Calculated properties

When K2W2O7 in P21/c is calculated with G₀W₀@r2SCAN, before the exciton, the theoretical QP gap Eg (G₀W₀, no e–h interaction) is 4.44 eV. When the lithium strontium indium bromide LiSr2InBr6 in R3 is calculated with r2SCAN+rVV10, the in-plane electron effective mass m*ab is 0.79 mₑ and the electron mass parallel to the c-axis is 1.8 mₑ. When crystalline Rh3Cr/HfO2, with 7 interfacial O atoms per nm² is calculated with r2SCAN (remark: a learned potential made the glass), the Φm of the separated electrode is 6.041 eV and the unrelaxed work of separation is 2.009 J m⁻². We ran r2SCAN shifted to the HSE06 gap on In1 O6 Sb1 Sr2 in Fm-3m and found that its energy at which direct absorption first reaches 10 per micrometre is 5.38 eV, its absorption coefficient at 589 nm from direct transitions is 0.00 per μm and its ideal solar cell efficiency η (thickness L = 0.5 μm, direct absorption) is 0.0 %.